Calculated properties

When Hg3STe2 [P1] is calculated with GGA-PBEsol, the unit-cell volume is 335.8 Å³, the number of atoms in the cell is 12 and the volume per atom is 27.98 Å³.
We ran r2SCAN+rVV10 on KVOF4 [P21/c] and found that its unit-cell volume (Z = 4) is 385.6 Å³.